{"compound": "AgSn3Sr2Zn4", "space_group": "P-4m2", "system": "tin-119 Mössbauer spectra", "method": "r2SCAN meta-GGA", "⟨δ⟩ relative to CaSnO3 or SnO2 [mm/s]": 1.84}
{"compound": "As3Ge2Sn", "space_group": "C2/m", "method": "r²SCAN+rVV10", "remark": "may be too low, without LO-TO splitting", "ω_max [1/cm]": 287}
{"compound": "Au6Cs4S5", "space_group": "P31m", "method": "r²SCAN and r²SCAN+rVV10", "n (E ⊥ c)": 2.172, "refractive index for polarisation parallel to the c-axis": 1.936}
{"compound": "In7Zn", "space_group": "Fm-3m", "method": "r2SCAN meta-GGA", "imaginary part of the interband dielectric function at 3 eV": 3.6, "imaginary part of the interband dielectric function at 5 eV": 0.78}
{"compound": "H6HfNa2O6", "space_group": "R-3", "method": "r²SCAN+rVV10", "formation energy relative to the convex hull [meV atom⁻¹]": 11, "E_coh [eV/atom]": 4.47, "ρ_calc [g/cm^3]": 3.84, "ΔE_f with SOC [eV/atom]": -1.800}
{"compound": "C2KN2Na", "space_group": "C2/c", "method": "DFT (PBEsol)", "Debye temperature (elastic) [K]": 248.1}
{"compound": "FeAl3Si2(001) on a PbZrO3(001) substrate", "method": "r²SCAN+rVV10", "minimum interfacial distance [angstrom]": 1.80, "dipole potential step across the interface [eV]": 2.45}
{"compound": "ordered Mg0.8Cd0.2S", "space_group": "I-4m2", "system": "n-type carriers", "method": "r²SCAN+SOC", "maximum power factor per unit relaxation time (PF/τ) at 300 K [×10¹⁰ W/(m K² s)]": 2.2, "maximum power factor per unit relaxation time (PF/τ) at 600 K [×10¹⁰ W/(m K² s)]": 5.6, "maximum power factor per unit relaxation time (PF/τ) at 900 K [×10¹⁰ W/(m K² s)]": 9.0}
{"compound": "As3GeSi2", "space_group": "C2/m", "system": "substitutional Te on the As site, site 4i at 0.04 0 0.33", "method": "r²SCAN+rVV10 with HSE06 band edges", "remark": "further charges may be stable", "(+/-) charge transition level above the VBM [eV]": 1.18, "(+/-) charge transition level below the CBM [eV]": 0.07}
{"compound": "1T-SSeSn", "method": "r²SCAN+rVV10", "conduction-band density-of-states effective mass [m₀]": 1.5, "effective density of states in the conduction band at 300 K [cm⁻³]": 4.5e+19, "energy offset of the second conduction band from the first [eV]": 3.35, "valence-band hole effective mass [m₀]": 1.0, "valence band DOS mass [m₀]": 5.8, "VB effective density of states at 300 K [cm⁻³]": 3.5e+20}
{"compound": "ordered Ba0.2Sr0.8O", "space_group": "C2/m", "system": "(31-2) face, BaSr4O5 termination above BaSr4O5", "method": "r2SCAN meta-GGA", "filled surface-state position with respect to the VB maximum [eV]": 0.22, "empty surface state depth below E_C [eV]": 0.29, "tensile surface stress τ averaged over in-plane directions [N/m]": 1.7}
{"compound": "CuMgPdSc", "space_group": "F-43m", "method": "r2SCAN meta-GGA", "imaginary part of the interband dielectric function at 3 eV": 7.3, "imaginary part of the interband dielectric function at 5 eV": 7.0}